In experiments on LuH2 (Fm-3m), the formation enthalpy is -208 kJ/mol. revPBE predicts that cubic lutetium dihydride has a heat of formation of -0.6 eV atom⁻¹. DFT (r2SCAN) gives Ca2Zn15Al2 in R-3m a mean atomic volume of 16 Å^3/atom. DFT (PBEsol) gives ordered Sc0.5Ga0.5N in Pmm2 a heat of formation of -1.1 eV atom⁻¹. DFT (r2SCAN) predicts that Au2HPS4 in P1 (+3% biaxial strain in the (001) plane, other dimensions held) has a computed band-gap energy of 2.5 eV. r2SCAN with HSE06 band edges predicts that 4H-SiC(000-1) covered by BeCo (remark: this method failed its lab check) has a barrier height Φ_Bn of 1.18 eV and a barrier height Φ_Bp of 1.96 eV. r2SCAN+U gives CuMnO2 in C2/m (at 600 K) an a-axis lattice thermal conductivity of a single 100 nm grain of 3.0 W/mK, a grain-interior phonon thermal conductivity parallel to b at 100 nm grain size of 8.2 W/mK and a κ_L ∥ c (within one 100 nm grain) of 8.3 W/mK. r2SCAN+rVV10 gives Cs2As3 in Fmmm a hole effective mass along the b axis of 0.41 m_e, a hole mass parallel to the c-axis of 0.86 m_e and a hole effective mass along the a axis of 1.6 m_e. r2SCAN with HSE06's shift gives glassy P5Se95 (remark: a learned potential made the glass) an index of refraction at 1550 nm of 2.663.